When trigonal Li2BaCaSb2 in P-3m1 is calculated with AM05, the unit cell volume is 163.5 Å³, the number of formula units Z is 1 and the volume per atom is 27.25 Å³.
We ran DFT (PBEsol) on cubic MgPt2In in Fm-3m and found that its unit cell volume is 263.3 Å³ and its number of atoms in the cell is 16.
When orthorhombic Rb2Au3Tl in Pmma is calculated with r2SCAN+rVV10, the unit cell volume (12 atoms) is 345.2 Å³.
When orthorhombic HfGeO4 in Cmmm is calculated with MACE-MPA-0+D3(BJ) (machine-learned potential), the unit cell volume (Z = 2) is 132.3 Å³.
We ran DFT (PBEsol) on monoclinic WAs4 in C2/c and found that its unit cell volume is 389.5 Å³ and its number of formula units Z is 4.
When NiCu2 in I4/mmm is calculated with AM05, the unit cell volume is 65.59 Å³ and the number of formula units Z is 2.
We ran r2SCAN+rVV10 on tetragonal CoNiCu4 in P4/mmm and found that its unit cell volume (6 atoms) is 66.18 Å³.
When cubic Ta2WOs in Fm-3m is calculated with r2SCAN meta-GGA, the unit cell volume is 260.6 Å³ and the number of formula units Z is 4.
We ran DFT-LDA on Ca2ZnN2 in I4/mmm and found that its unit cell volume is 151.0 Å³, its number of atoms in the cell is 10 and its volume per atom is 15.10 Å³.
When trigonal Pb2GeTe3 in P3m1 is calculated with MACE-MPA-0 (machine-learned potential) (remark: doubtful), the unit cell volume (Z = 2) is 390.8 Å³.
When tetragonal TiZnRhGa in I-4m2 is calculated with SOGGA, the unit cell volume (Z = 2) is 111.4 Å³.
When tetragonal ZrSiTe in P4/nmm is calculated with DFT (PBE), the unit cell volume is 137.2 Å³, the number of atoms in the cell is 6 and the volume per atom is 22.86 Å³.
When tetragonal CuSbSiTe4 in I-4 is calculated with r2SCAN meta-GGA, the unit cell volume (14 atoms) is 469.2 Å³ and the volume per atom is 33.52 Å³.
When dreyerite (BiVO4) is calculated with mBEEF, the unit cell volume (Z = 4) is 346.5 Å³.
We ran DFT (PBEsol) on tetragonal Zr3TiNb2Sb2 in I4mm and found that its unit cell volume is 315.9 Å³, its number of formula units Z is 2 and its volume per atom is 19.75 Å³.
We ran DFT-LDA on tetragonal Ba2TiSnO6 in P4mm and found that its unit cell volume is 131.5 Å³, its number of atoms in the cell is 10 and its volume per atom is 13.15 Å³.
We ran r2SCAN meta-GGA on orthorhombic PdNiGeSi in Pmn21 and found that its unit cell volume is 112.8 Å³ and its number of atoms in the cell is 8.
We ran DFT (PBE) on NaCa2LaTi4O12 in P-42m and found that its unit cell volume is 232.4 Å³, its number of atoms in the cell is 20 and its volume per atom is 11.62 Å³.
When rhombohedral La2O3 in R-3 is calculated with r2SCAN+rVV10, the unit cell volume (hexagonal axes) is 559.4 Å³ and the number of formula units Z is 6.
When rhombohedral Lu2Sc3In2N7 in R3m is calculated with r2SCAN meta-GGA, the unit cell volume (hexagonal axes, 42 atoms) is 516.1 Å³.
We ran r2SCAN meta-GGA on rhombohedral AuGaHfO3 in R-3 and found that its unit cell volume (hexagonal axes, Z = 6) is 621.0 Å³.
When tetragonal Y3Fe4Ni2Ge6 in I4/mmm is calculated with DFT (PBEsol), the unit cell volume is 467.1 Å³ and the number of atoms in the cell is 30.
We ran DFT (PBEsol) on tetragonal AuCu2Al in P4/mmm and found that its unit cell volume is 54.04 Å³, its number of atoms in the cell is 4 and its volume per atom is 13.51 Å³.
We ran DFT (PBEsol) on tetragonal Re2IrNi3Ga2 in P-4m2 and found that its unit cell volume (Z = 1) is 101.8 Å³.
We ran rev-vdW-DF2 on Hf4ZrSe10 in C2/m and found that its unit cell volume is 746.6 Å³, its number of atoms in the cell is 30 and its volume per atom is 24.89 Å³.
When orthorhombic Ca10Ge16B6O51 in Pba2 is calculated with optB88-vdW, the unit cell volume is 1914 Å³, the number of formula units Z is 2 and the volume per atom is 11.53 Å³.
We ran r2SCAN meta-GGA on orthorhombic Ba2Cu3Sn5 in Ibam and found that its unit cell volume (Z = 4) is 1001 Å³.
When YHfZr2 in Cmmm is calculated with optB86b-vdW, the unit cell volume (8 atoms) is 191.3 Å³.
We ran BEEF-vdW on tetragonal TaVSi2Sb2 in P4mm and found that its unit cell volume is 105.0 Å³ and its number of atoms in the cell is 6.
We ran DFT (PBE) on ZrO2 in P42/nmc and found that its unit cell volume is 69.19 Å³, its number of formula units Z is 2 and its volume per atom is 11.53 Å³.
When trigonal CrNiAs6P2 in P-31c is calculated with DFT (PBE), the unit cell volume is 336.4 Å³ and the number of formula units Z is 2.
We ran DFT (PBEsol) on orthorhombic ordered InAs0.75Sb0.25 in Amm2 and found that its unit cell volume (16 atoms) is 477.1 Å³.